Simulation summary

With DFT (r2SCAN), we obtain for Rh2PtSn4 (space group R-3m) a 11 component of the elastic stiffness tensor in Voigt notation of 175 GPa, a 12 component of the elastic stiffness tensor in Voigt notation of 118 GPa, a 13 component of the elastic stiffness tensor in Voigt notation of 94.9 GPa, a 33 component of the elastic stiffness tensor in Voigt notation of 211 GPa, a 44 component of the elastic stiffness tensor in Voigt notation of 68.2 GPa and a 14 component of the elastic stiffness tensor in Voigt notation of 3.0 GPa.

Calculations on GeRuV (space group P-6m2) with hybrid DFT (HSE06) yield a wavenumber of the lowest-lying optical phonon at the Brillouin zone centre (negative if imaginary) of 80.12 cm⁻¹.

With DFT (r2SCAN), we obtain for AlGaMo6 (space group Pm-3) an interband contribution to ε2 at 0.5 eV of 53, an interband contribution to ε2 at 0.75 eV of 70, an interband contribution to ε2 at 1 eV of 53, an interband contribution to ε2 at 1.25 eV of 50, an interband contribution to ε2 at 1.5 eV of 39 and an interband contribution to ε2 at 2 eV of 31.

With DFT (r2SCAN), we obtain for Cu3PSe4 (space group Pmn21) a root-mean-square displacement of selenium atoms along a at 298 K of 0.100 angstrom, a √⟨u_b²⟩ of Se at 298 K of 0.099 angstrom and an rms displacement of Se along c at 298 K of 0.094 angstrom.

Calculations on the GaInPSb(010) surface (space group Cm) (10.6 Å film) with MS-B86bl (remark: doubtful: it includes the strain energy of another functional's geometry) yield a surface energy per unit area of 0.39 J/m2.

Calculations on Cr6DyGe6 (space group Amm2) with DFT (r2SCAN) yield an incompressibility of 84 GPa.

Calculations on InIrO6Sr2 (space group C2/m) with hybrid DFT (HSE06) yield a calculated minimum direct band gap of 1.42 eV.

With r2SCAN with HSE06 band edges, we obtain for Ag3PSe4 (space group Pmn2_1) a p-type limit of EF − EV of 0.00 eV and an n-type Fermi-level limit below the conduction band edge of 0.67 eV.

With DFT (r2SCAN), we obtain for Ge2Ir (space group Pnnm) a density of 10.90 g/cm3, an average nearest-neighbour interatomic distance of 2.493 angstrom, a unit-cell edge length a of 5.868 angstrom, a b-axis lattice constant of 6.037 angstrom, a lattice parameter c of 2.903 angstrom and an average Ir-site bond length (6 nearest neighbors) of 2.500 angstrom.

With DFT (r2SCAN), we obtain for CHf2NTa (space group R3m) (on the lattice of Hf2ZrCN) an average DOS within approximately ±0.2 eV of the Fermi level of 0.223 states/eV per atom, a ħω_p (directional average) of 3.298 eV, a basal-plane Drude plasma energy ħω_p of 3.008 eV, a c-axis Drude plasma frequency of 3.813 eV, a mean ρ0 × λ over crystal directions of 24.51 10⁻¹⁶ Ω m² and a resistivity–mean free path product in the basal plane of 28.75 10⁻¹⁶ Ω m².

With Stillinger-Weber (force field), we obtain for the (010) surface of HgZnS2 (space group Pmc21) (13.8 Å film) a surface energy per unit area of 0.61 J/m2.

With r2SCAN with HSE06 band edges, we obtain for holmium replacing sodium in CuNaS3Ti (space group Pnma) (in the growth that favours it most) (remark: further charges may be stable) a defect formation energy at the valence band maximum (q = +2) of -0.35 eV.